First-principles data

At the BEEF-vdW level, Ba1 Ge2 Ni1 Sn1 (space group I4mm, no. 107) shows a volume of the unit cell of 230.4 Å³, a number of formula units Z of 2 and a volume per atom of 23.04 Å³. According to DFT (r2SCAN), Au5 In1 Pd6 (space group Immm, no. 71) has a conventional cell volume (Z = 2) of 392.7 Å³ and a volume per atom of 16.36 Å³.